Computed values

Ba₂PbB₆O₁₂ (No. 148), neutral Ba vacancy (V_Ba), 42-atom cell, from the pure elements / HSE06 hybrid DFT / formation enthalpy 7.9 eV
Pt₂CuAl₅ (No. 6), on the lattice of Ni2CuAl5 / SCAN / N(E) within ~0.2 eV of EF 0.268 states/eV per atom
La4O4Se2S (Amm2), at 300 K / r2SCAN meta-GGA / intragrain lattice thermal conductivity along a for a grain size of 100 nm 3.2 W/m·K / b-axis κph within one 100 nm crystallite 4.5 W/m·K / phonon thermal conductivity in the c direction inside one 100 nm grain 1.4 W/m·K
CuNiFe₂Cr₈S₁₆ (No. 160) / r2SCAN meta-GGA / saturation magnetisation μ_0M_s 0.31 T
Cs₈Sn₇TeI₈O₄₈ (No. 143) / r2SCAN meta-GGA / formation energy from the elements -1.1 eV/atom
Y₂AlSiC (No. 11) / r2SCAN meta-GGA / Vzz(Al) -3.92 ×10²¹ V/m² / (Vxx − Vyy)/Vzz at the Al site 0.77 / Al quadrupolar coupling constant CQ (absolute value) 13.9 MHz / frequency of the uppermost Al NQR line 3.82 MHz / Vzz(Si) -1.22 ×10²¹ V/m² / (Vxx − Vyy)/Vzz at the Si site 0.36
Ca₄PtAg₃ (No. 123) / r2SCAN meta-GGA / CIELAB lightness L* 87 / a* coordinate in CIELAB color space -3 / b* coordinate in CIELAB colour space 15 / CIELAB chroma C* 15
Ta2FeSi2 (P4/mbm), at 8 GPa / r2SCAN meta-GGA / a-axis lattice constant 5.828 Å / unit cell dimension c 4.019 Å / calculated density 11.53 g/cm^3 / mean distance to the closest neighbouring atom 2.375 Å / distance from iron to the closest atom in its first coordination shell 2.244 Å / longest Fe bond length in the first coordination shell 2.244 Å
cubic SrSe(100) on tetragonal RbN₃(112), coincidence cell 2 / r²SCAN+rVV10 with HSE06 band edges / band offset VBM(SrSe) − VBM(RbN₃) 1.85 eV / band offset CBM(SrSe) − CBM(RbN₃) -0.769 eV
LaYZn₂As₂O₂ (No. 99), As vacancy (V_As), site 1a at 0 0 0.46 / HSE06 hybrid DFT / trap level Et − Ev (+/0) 1.20 eV / trap depth Ec − Et (+/0) 0.37 eV / trap level Et − Ev (0/-) 1.26 eV / trap depth Ec − Et (0/-) 0.32 eV / trap level Et − Ev (-/2-) 1.36 eV / trap depth Ec − Et (-/2-) 0.21 eV
Ti₈CN₂ (No. 12) / r2SCAN meta-GGA / mean atoms-in-molecules (AIM) charge on Ti 0.81 e / mean atoms-in-molecules (AIM) charge on C -2.45 e / mean atoms-in-molecules (AIM) charge on N -2.00 e
C₁₆H₂₀N₂O₈ (No. 2) / r²SCAN+rVV10 / hole mass 25° off [111] 1.5 m0 / hole mass 23° off [11̄1̄] 18 m0
La₂TiPd₃Sb₄ (No. 115) / r2SCAN meta-GGA / logarithmic derivative of the magnetic moment with respect to volume 0.25 / bulk modulus B 94.0 GPa
C40 CrSi₂ (No. 180), Mo substituting for Si (Mo_Si), 1 in 18 / HSE06 hybrid DFT / theoretical HOMO-LUMO gap 0.000 eV
Sr₈Ca₈Y₇Ru₈O₄₅(BO₃) (No. 1) / HSE06 hybrid DFT / theoretical bandgap energy 2.4 eV
SmUO4 (R-3m) / r²SCAN+U / volume per atom 13 Å³/atom
CoCu3In6 (P3m1), (11-20) surface, 4.5 Å film / r²SCAN+rVV10 (remark: doubtful: it includes the strain energy of another functional's geometry) / surface energy σ 1.0 J/m^2
CaFe₄Sb₁₂ skutterudite / HSEsol / formation energy from the elements -0.1 eV/atom
NaBa₇Fe₂Ti₃Nb₃O₂₄ (No. 160) / PBEsol+U / ε(0) 111
BaAgSF (No. 129), S on the F site (S_F) / r²SCAN with HSE06 band edges (remark: further charges may be stable) / number of unpaired spins in charge state 0 1 / number of unpaired spins in charge state -1 0.00
Mn5Mo2 (I4/mmm) / PET-OMat-S (machine-learned potential) / C44 78.44 GPa / νH 0.297 / speed of sound (longitudinal, polycrystalline) 5.127 km s⁻¹ / transverse sound velocity vt of the polycrystalline aggregate 2.753 km s⁻¹ / Debye temperature (elastic) 392.4 K
ordered InP₀.₁₂₅As₀.₈₇₅ (No. 25), Si substituting for As (Si_As) (site 5 of 5), 1 in 14 / r²SCAN+rVV10 / theoretical HOMO-LUMO gap 0.000 eV
SrTe₂ (No. 140), electrons / r²SCAN + SOC (remark: The undoped crystal's own electrons and holes change the coefficient by 10 μV/K or more up to 10¹⁸ per cm³ at 600 K and up to 10¹⁹ at 900 K, and the second set's often at heavier doping and lower temperature too. Those values hang on the gap, and on giving electrons and holes the same relaxation time. r2SCAN usually makes a gap too narrow. HSE06 gives these bands a gap of 0.84 eV) / Seebeck coefficient α for a doping density of 1e+18/cm³ at 900 K -72 μV K⁻¹ / Seebeck coefficient α for a doping density of 1e+19/cm³ at 900 K -288 μV K⁻¹ / Seebeck coefficient α for a doping density of 1e+20/cm³ at 900 K -371 μV K⁻¹ / Seebeck coefficient α for a doping density of 1e+21/cm³ at 900 K -187 μV K⁻¹
K₂Ga₂As₂O₇ (No. 44) / HSE06 hybrid DFT / theoretical direct band gap 4.91 eV / theoretical fundamental gap including spin–orbit effects 4.76 eV